DFT results

r²SCAN+rVV10 run on Ba3GaAs3 (Pnma) finished: energy above hull = 0.0 meV/atom, cohesive energy = 3.94 eV/atom, density = 5.17 g/cm³; vs lab value: Ba3GaAs3 (orthorhombic): density 5.17 g/cm³ (200 K, calculated from X-ray cell)
r2SCAN run on CaMg2MoN4 (Pmn21) finished: volume = 13.9 Å³ per atom
PBEsol run on Mn2WSi (No. 225) finished: bulk modulus = 298 GPa
r²SCAN with spin–orbit coupling run on monoclinic HfO2 (P21/c), holes finished: Seebeck coefficient at 600 K (doping 1e+18 per cm³) = 754 μV/K, Seebeck coefficient at 600 K (doping 1e+19 per cm³) = 556 μV/K, Seebeck coefficient at 600 K (doping 1e+20 per cm³) = 358 μV/K, Seebeck coefficient at 600 K (doping 1e+21 per cm³) = 163 μV/K
r²SCAN+rVV10 run on MgSn5Te6 (No. 12) finished: shear modulus = 28.4 GPa, Young's modulus = 70.8 GPa, Poisson ratio = 0.25, density = 6.20 g/cm³, hydrostatic bulk modulus = 46.7 GPa, universal anisotropy index = 2.0
HSE06 run on InAlAsSb (No. 59), neutral In_As, 32-atom cell finished: density of states within about 0.4 eV of the Fermi level = 0.322 states/eV per atom
r²SCAN+rVV10 run on Pnma SrCaSi(001) on Fddd RuAl2(101) finished: work of separation = 1.69 J/m², shortest distance across = 2.65 Å, interface dipole = -2.64 eV
r²SCAN+rVV10 run on CsPbF3 (110) grown on BeO (11-20) finished: work of separation = 0.807 J/m², shortest distance across = 1.58 Å, interface dipole = -1.30 eV
r²SCAN+rVV10 run on RbLiLa2Se4 (No. 63), at 600 K finished: frequency below which heat is carried in 100 nm grains (50%) = 42 cm-1, frequency below which heat is carried in 100 nm grains (90%) = 116 cm-1
HSEsol run on disodium ditungstate (No. 64) finished: formation energy = -2.19 eV per atom; vs lab value: formation enthalpy -2485 kJ/mol
r2SCAN run on Fe2NiAl (No. 71) finished: field gradient Vzz (Al) = 0.84 ×10²¹ V/m², field gradient's asymmetry (Al) = 0.29, quadrupole coupling size (Al) = 2.98 MHz, highest NQR line (Al) = 0.880 MHz
r²SCAN+U shifted to the HSE06 gap run on Ac2NiO4 (No. 139) finished: refractive index at 589 nm (across c) = 2.14, refractive index at 589 nm (along c) = 2.17